First-principles data

## Ba2S in P4/nmm
r2SCAN+rVV10 results
quadrupole asymmetry parameter for sulfur: 0.00

## CrPd14Au in P4/mmm
r2SCAN meta-GGA results
quadrupole asymmetry parameter for chromium: 0.00